* TaPd6Cu3 (space group No. 11): r2SCAN nearest neighbours (Pd–Cu) 2.53 Å, nearest neighbours (Ta–Pd) 2.59 Å
* C6H20Br2N2O2 (space group No. 2): r2SCAN+rVV10 elastic constant (C44) 5.8 GPa, elastic constant (C55) 8.8 GPa, elastic constant (C66) 7.5 GPa, elastic constant (C14) 0.3 GPa, elastic constant (C15) -1.6 GPa, elastic constant (C16) 3.1 GPa